1. MgZrNi₂Bi₂ in I-42d, (1 1 0)-oriented surface, outermost layer MgZrNi₂Bi₂, subsurface MgZrNi₂Bi₂: r2SCAN calculated band gap energy at the crystal face 0.00 eV
2. double perovskite Sr₂YbSbO₆, (0 1 0)-oriented surface, outermost layer O, subsurface O and SrO: r2SCAN calculated band gap energy at the crystal face 0.55 eV